Si5Ge3C2 in Cm was studied in r2SCAN, where its cell volume equals 329.6 Å³ and its number of formula units Z equals 2. Li2TiTaIr2Ga2 in P-4m2 was studied in r2SCAN, where its cell volume (8 atoms) equals 113.3 Å³. Within LDA, TlGaGe2Te2 in R3m is found to have a cell volume (hexagonal axes, 18 atoms) of 514.8 Å³. cadmium carbodiimide (CdCN2) in R-3m was studied in r2SCAN, where its cell volume (hexagonal axes) equals 158.5 Å³, its number of formula units Z equals 3 and its volume per atom equals 13.21 Å³. Na4AgCl5 in Immm was studied in PBE, where its cell volume equals 455.1 Å³ and its number of formula units Z equals 2. Within HSE06, BaLa2SnO6 in R3 is found to have a cell volume (hexagonal axes, 30 atoms) of 505.4 Å³ and a volume per atom of 16.85 Å³. Within r2SCAN, scheelite zirconium orthogermanate is found to have a cell volume of 251.5 Å³, a number of atoms in the cell of 24 and a volume per atom of 10.48 Å³. Within PBEsol, SrRuSe3 in Pnma is found to have a cell volume of 428.5 Å³ and a number of atoms in the cell of 20. Within HISS, V6MoW3 in Amm2 is found to have a cell volume of 278.0 Å³ and a number of atoms in the cell of 20. Within r2SCANh, CdZnTe2 in I-42d is found to have a cell volume of 505.8 Å³ and a number of formula units Z of 4. Sc3Pt2Si4 in C2/m was studied in r2SCAN, where its cell volume equals 302.6 Å³ and its number of formula units Z equals 2. Ag2AlBO4 in P-1 was studied in r2SCAN, where its cell volume (Z = 2) equals 183.8 Å³. Ti6AuTe2 in P-62m was studied in PET-OMAD-S (machine-learned potential), where its cell volume equals 161.0 Å³, its number of atoms in the cell equals 9 and its volume per atom equals 17.89 Å³. Within r2SCAN+D4, HfSe2S in P21/m is found to have a cell volume of 180.6 Å³ and a number of formula units Z of 2. Within vdW-DF-cx, Hf2TiN3 in I4/mmm is found to have a cell volume of 131.5 Å³, a number of atoms in the cell of 12 and a volume per atom of 10.95 Å³. NiSc in Pm-3m was studied in rSCAN, where its cell volume (Z = 1) equals 31.15 Å³.